monoclinic Hg$_{3}$TlCl$_{7}$ (C2/m) | r2SCAN+rVV10 shifted to the HSE06 gap | refractive index for 589 nm light polarised at an angle of 40° to the a-axis: 1.94 | refractive index at 589 nm for light polarized along b: 2.02 | n(589 nm) at 32° from c: 2.24